NiRu [R-3m]
functional: DFT (LDA)
calculated E_gap: 0.00 eV

PdCs2I6 (100) surface [I4/mmm], 4.6 Å thin film
functional: DFT-PBEsol
calculated direct gap Eg,dir: 0.916 eV

NiScP [P-62m]
functional: DFT (r2SCAN)
crystallographic density Dx: 5.37 g/cm³
cohesive energy Ec: 5.25 eV per atom
D(EF): 0.322 per eV per atom

SrLi4As2 [R-3m]
functional: an independent-particle absorption spectrum (r²SCAN, shifted to HSE06's gap)
high-frequency dielectric constant ε∞ in the independent-particle approximation: 7.27
spread in the absorption edge across light polarizations: 0.16 eV
calculated absorption onset relative to the band gap: 0.94 eV

Co2FeTi [P4/mmm]
functional: DFT (r2SCAN)
max. atomic moment: 3.14 μB
saturation magnetic polarisation Js: 1.35 T
magnitude of the spin polarization at the Fermi level: 37 %
lowest energy among non-FM spin configurations, referenced to FM: 30 meV per magnetic atom

NiLaF6 [P-1]
functional: r²SCAN+U
calculated E_gap: 1.34 eV

γ-CuTi-type AgZr
functional: DFT-PBEsol
cell length a: 3.445 angstrom
unit cell dimension c: 6.530 angstrom
crystallographic density Dx: 8.532 g/cm³
mean nearest-neighbour distance: 2.877 angstrom
experimental value: a = 3.47 Å (TiCu type (B11))

MoCa6H12 [R-3]
functional: r²SCAN+rVV10
formation enthalpy: -0.47 eV per atom